{"formula": "Li2MnSbSe4", "sg": "#10", "xc": "DFT (r2SCAN)", "states at the Fermi level [per eV per atom]": 0.42}
{"formula": "RhSbS3", "case": "point defect Sn_Rh in a sheet, 1 out of 8", "xc": "r²SCAN+rVV10", "remark": "doubtful", "work function [eV]": 5.05}
{"formula": "NaCrCl4", "sg": "#15", "xc": "r²SCAN+U+rVV10", "electrons per atom (filled shells, Cr 3d)": 4.4, "band centre from the valence band top (filled shells, Cr 3d) [eV]": -2.26, "electrons per atom (filled shells, Cl 3p)": 5.5, "band centre from the valence band top (filled shells, Cl 3p) [eV]": -1.99}
{"formula": "SrMgAu2", "sg": "#62", "xc": "DFT (r2SCAN)", "permittivity at 633 nm (ε1)": -10, "permittivity at 633 nm (ε2)": 11}